Computed values

Formula & Space group & Functional & Minimum energy separation to the next conduction band for states near the CBM [eV] & Closest approach in energy of the top valence band to the next lower band around the VBM [eV] & Average in-plane m$_h$* [m_e] \\
\hline
Bi$_3$O$_2$S$_3$ & I4/mmm & r2SCAN+rVV10 & 0.00 & 0.16 & 0.72 \\